DFT results

When CoAuZn5 (space group P4/mmm) is calculated with r²SCAN, the E_above_hull is 79 meV per atom, the crystal binding energy relative to isolated atoms is 2.27 eV/atom, the electronic DOS g(EF) is 0.36 per eV per atom, the γ_band is 6.02 mJ/(mol K²), the density is 9.39 g/cc and the heat of formation with spin-orbit effects included is -0.058 eV/atom.
When monoclinic Cu4 Mg2 Sr3 (space group C2/m) is calculated with r²SCAN, the E_above_hull is 64 meV per atom, the crystal binding energy relative to isolated atoms is 2.74 eV/atom, the electronic DOS g(EF) is 0.50 per eV per atom, the γ_band is 10.53 mJ/(mol K²) and the density is 4.21 g/cc.
We ran r²SCAN on orthorhombic Ba2 Ca1 (space group Pnma) and found that its E_above_hull is 29 meV per atom, its crystal binding energy relative to isolated atoms is 2.02 eV/atom, its electronic DOS g(EF) is 0.98 per eV per atom, its γ_band is 6.93 mJ/(mol K²) and its density is 3.04 g/cc.
We ran r²SCAN on monoclinic C1 Fe2 Ge2 La1 Zr1 (space group Cm) and found that its E_above_hull is 188 meV per atom, its crystal binding energy relative to isolated atoms is 5.35 eV/atom, its electronic DOS g(EF) is 0.39 per eV per atom, its γ_band is 6.44 mJ/(mol K²) and its density is 7.06 g/cc.
We ran r²SCAN on orthorhombic Mo5 Rh6 W1 (space group Cmmm) and found that its E_above_hull is 16 meV per atom, its crystal binding energy relative to isolated atoms is 5.91 eV/atom, its electronic DOS g(EF) is 0.47 per eV per atom, its γ_band is 13.4 mJ/(mol K²), its density is 12.22 g/cc and its heat of formation with spin-orbit effects included is -0.175 eV/atom.
We ran r²SCAN on YSi (space group Pnma) and found that its E_above_hull is 0.0 meV per atom, its crystal binding energy relative to isolated atoms is 5.30 eV/atom, its electronic DOS g(EF) is 0.45 per eV per atom, its γ_band is 2.14 mJ/(mol K²) and its density is 4.47 g/cc. Measurements on YSi (Bf, Cmcm) find a density of 4.5 g/cm³.
When orthorhombic Cr3 V13 (space group Amm2) is calculated with r²SCAN, the E_above_hull is 14 meV per atom, the crystal binding energy relative to isolated atoms is 4.44 eV/atom, the electronic DOS g(EF) is 1.13 per eV per atom, the γ_band is 42.6 mJ/(mol K²) and the density is 6.48 g/cc.
We ran r²SCAN on LaAgAl2Si (space group I4mm) and found that its E_above_hull is 0.0 meV per atom, its crystal binding energy relative to isolated atoms is 4.22 eV/atom, its electronic DOS g(EF) is 0.35 per eV per atom, its γ_band is 4.10 mJ/(mol K²) and its density is 5.42 g/cc.
When rhombohedral Ag2 Ga1 Pd1 Sc4 (space group R-3m) is calculated with r²SCAN, the E_above_hull is 14 meV per atom, the crystal binding energy relative to isolated atoms is 4.13 eV/atom, the electronic DOS g(EF) is 0.74 per eV per atom, the γ_band is 13.92 mJ/(mol K²) and the density is 6.21 g/cc.
We ran r²SCAN on cubic Rh3 Sn7 (space group Im-3m) and found that its E_above_hull is 30 meV per atom, its crystal binding energy relative to isolated atoms is 4.25 eV/atom, its electronic DOS g(EF) is 0.37 per eV per atom, its γ_band is 8.7 mJ/(mol K²), its density is 9.07 g/cc and its heat of formation with spin-orbit effects included is -0.331 eV/atom.
We ran r²SCAN on Ag6NbF12 (space group R-3) and found that its E_above_hull is 39 meV per atom, its crystal binding energy relative to isolated atoms is 3.67 eV/atom, its electronic DOS g(EF) is 0.35 per eV per atom, its γ_band is 16.0 mJ/(mol K²) and its density is 5.34 g/cc.
We ran r²SCAN on tetragonal Cr1 Mo6 W1 (space group P4/mmm) and found that its E_above_hull is 70 meV per atom, its crystal binding energy relative to isolated atoms is 5.59 eV/atom, its electronic DOS g(EF) is 0.51 per eV per atom, its γ_band is 9.52 mJ/(mol K²), its density is 11.04 g/cc and its heat of formation with spin-orbit effects included is 0.071 eV/atom.
We ran r²SCAN on hexagonal In3 Sc1 Y5 (space group P-62m) and found that its E_above_hull is 11 meV per atom, its crystal binding energy relative to isolated atoms is 4.02 eV/atom, its electronic DOS g(EF) is 0.49 per eV per atom, its γ_band is 10.44 mJ/(mol K²) and its density is 5.57 g/cc.
When orthorhombic Ge3 Ho3 Ru2 (space group Cmcm) is calculated with r²SCAN, the E_above_hull is 12 meV per atom, the electronic DOS g(EF) is 0.37 per eV per atom, the γ_band is 7.04 mJ/(mol K²) and the density is 9.65 g/cc.
When hexagonal In3 Sc5 Zn1 (space group P63/mcm) is calculated with r²SCAN, the E_above_hull is 9 meV per atom, the crystal binding energy relative to isolated atoms is 3.69 eV/atom, the electronic DOS g(EF) is 0.78 per eV per atom, the γ_band is 16.47 mJ/(mol K²) and the density is 5.26 g/cc.
We ran r²SCAN on tetragonal Pt1 Rh9 V2 (space group P4/mmm) and found that its E_above_hull is 17 meV per atom, its crystal binding energy relative to isolated atoms is 5.63 eV/atom, its electronic DOS g(EF) is 0.84 per eV per atom, its γ_band is 23.9 mJ/(mol K²), its density is 12.38 g/cc and its heat of formation with spin-orbit effects included is -0.294 eV/atom.
When rhombohedral Ir1 Mg1 Sr1 Zn1 (space group R3m) is calculated with r²SCAN, the E_above_hull is 87 meV per atom, the crystal binding energy relative to isolated atoms is 3.32 eV/atom, the electronic DOS g(EF) is 0.48 per eV per atom, the γ_band is 4.52 mJ/(mol K²), the density is 6.49 g/cc and the heat of formation with spin-orbit effects included is -0.273 eV/atom.
We ran r²SCAN on rhombohedral Ca1 Cr6 S8 (space group R-3) and found that its E_above_hull is 58 meV per atom, its crystal binding energy relative to isolated atoms is 4.21 eV/atom, its electronic DOS g(EF) is 0.09 per eV per atom, its γ_band is 3.0 mJ/(mol K²) and its density is 3.68 g/cc.
We ran r²SCAN on orthorhombic Pt1 Y2 Zn1 (space group Amm2) and found that its E_above_hull is 14 meV per atom, its crystal binding energy relative to isolated atoms is 4.72 eV/atom, its electronic DOS g(EF) is 0.76 per eV per atom, its γ_band is 7.12 mJ/(mol K²), its density is 8.02 g/cc and its heat of formation with spin-orbit effects included is -0.861 eV/atom.
We ran r²SCAN on monoclinic Ni2 Np1 Rb2 S4 (space group C2/m) and found that its E_above_hull is 28 meV per atom, its crystal binding energy relative to isolated atoms is 4.28 eV/atom, its electronic DOS g(EF) is 0.41 per eV per atom, its γ_band is 8.64 mJ/(mol K²), its density is 5.18 g/cc and its heat of formation with spin-orbit effects included is -1.270 eV/atom.
When trigonal Mo3 S2 Se2 Te2 (space group P3m1) is calculated with r²SCAN+rVV10, the E_above_hull is 67 meV per atom, the crystal binding energy relative to isolated atoms is 4.46 eV/atom, the electronic DOS g(EF) is 0.07 per eV per atom, the γ_band is 1.53 mJ/(mol K²), the density is 6.45 g/cc and the heat of formation with spin-orbit effects included is -0.613 eV/atom.
When rhombohedral As8 Ni1 Pd3 (space group R-3) is calculated with r²SCAN, the E_above_hull is 12 meV per atom, the crystal binding energy relative to isolated atoms is 3.64 eV/atom, the electronic DOS g(EF) is 0.17 per eV per atom, the γ_band is 4.8 mJ/(mol K²) and the density is 7.66 g/cc.
We ran r²SCAN on TaWAl6 (space group P4/mmm) and found that its E_above_hull is 32 meV per atom, its crystal binding energy relative to isolated atoms is 4.94 eV/atom, its electronic DOS g(EF) is 0.40 per eV per atom, its γ_band is 7.60 mJ/(mol K²), its density is 7.16 g/cc and its heat of formation with spin-orbit effects included is -0.241 eV/atom.
When triclinic Hf11 N12 (space group P-1) is calculated with r²SCAN, the E_above_hull is 0.0 meV per atom, the crystal binding energy relative to isolated atoms is 7.45 eV/atom, the electronic DOS g(EF) is 0.22 per eV per atom, the γ_band is 12.2 mJ/(mol K²), the density is 12.87 g/cc and the heat of formation with spin-orbit effects included is -1.906 eV/atom.
When cubic C1 La6 Mg23 (space group Fm-3m) is calculated with r²SCAN, the E_above_hull is 0.0 meV per atom, the crystal binding energy relative to isolated atoms is 2.49 eV/atom, the electronic DOS g(EF) is 0.75 per eV per atom, the γ_band is 52.8 mJ/(mol K²) and the density is 3.03 g/cc.
We ran r²SCAN on orthorhombic Ca1 Gd1 Ni2 Zn1 (space group Imm2) and found that its E_above_hull is 31 meV per atom, its crystal binding energy relative to isolated atoms is 3.66 eV/atom, its electronic DOS g(EF) is 0.41 per eV per atom, its γ_band is 4.90 mJ/(mol K²) and its density is 6.77 g/cc.
When tetragonal Cu3 Ga1 Sn4 Sr2 (space group P-4m2) is calculated with r²SCAN, the E_above_hull is 34 meV per atom, the crystal binding energy relative to isolated atoms is 3.49 eV/atom, the electronic DOS g(EF) is 0.37 per eV per atom, the γ_band is 8.8 mJ/(mol K²), the density is 6.65 g/cc and the heat of formation with spin-orbit effects included is -0.370 eV/atom.
We ran r²SCAN on monoclinic Mo15 N16 (space group Cm) and found that its E_above_hull is 60 meV per atom, its crystal binding energy relative to isolated atoms is 5.70 eV/atom, its electronic DOS g(EF) is 0.31 per eV per atom, its γ_band is 22.3 mJ/(mol K²) and its density is 8.71 g/cc.
When ScV2Ga4 (space group I4/mmm) is calculated with r²SCAN, the E_above_hull is 0.0 meV per atom, the crystal binding energy relative to isolated atoms is 4.04 eV/atom, the electronic DOS g(EF) is 0.42 per eV per atom, the γ_band is 6.86 mJ/(mol K²) and the density is 6.45 g/cc.
We ran r²SCAN on rhombohedral Ba3 Pt3 Sr1 (space group R-3) and found that its E_above_hull is 43 meV per atom, its crystal binding energy relative to isolated atoms is 4.35 eV/atom, its electronic DOS g(EF) is 0.45 per eV per atom, its γ_band is 7.35 mJ/(mol K²), its density is 7.56 g/cc and its heat of formation with spin-orbit effects included is -0.718 eV/atom.
We ran r²SCAN on ThPd5Cu2 (space group I4/mmm) and found that its E_above_hull is 0.0 meV per atom, its crystal binding energy relative to isolated atoms is 4.84 eV/atom, its electronic DOS g(EF) is 0.22 per eV per atom, its γ_band is 4.08 mJ/(mol K²), its density is 11.72 g/cc and its heat of formation with spin-orbit effects included is -0.567 eV/atom.
We ran r²SCAN on Ti3Zn5 (space group Cmmm) and found that its E_above_hull is 83 meV per atom, its crystal binding energy relative to isolated atoms is 2.88 eV/atom, its electronic DOS g(EF) is 0.55 per eV per atom, its γ_band is 10.32 mJ/(mol K²) and its density is 6.47 g/cc.